Simulation summary

r2SCAN with HSE06 band edges predicts that the $\mathrm{V_{O}}$ defect in O9 Sr3 W2 [C2/c, No. 15] (site 8f at 0.16 0.01 0.41) (remark: further charges may be stable) has a (2+/+) thermodynamic transition level above the valence band edge of 3.42 eV and a (2+/+) thermodynamic transition level below the conduction band edge of 0.87 eV.